We ran DFT (r2SCAN) on tetragonal CuAgZn4 (P4/mmm) and found that its states at the Fermi level per eV per atom of its element (Cu 3d) is 0.049, its states at the Fermi level per eV per atom of its element (Ag 4d) is 0.025 and its states at the Fermi level per eV per atom of its element (Zn 3d) is 0.004.